crystal & space group & functional & result \\
\hline
scandium platinum antimonide (Sc$_5$PtSb$_3$) & No. 193 & MACE-MPA-0 (machine-learned potential) & unit cell volume 391.5 Å³; number of atoms in the cell 18; volume per atom 21.75 Å³ \\
Sb$_4$Se$_3$Te$_3$ & No. 6 & PET-OMAD-S+D3(BJ) (machine-learned potential) & unit cell volume 541.7 Å³; number of formula units Z 2; volume per atom 27.09 Å³ \\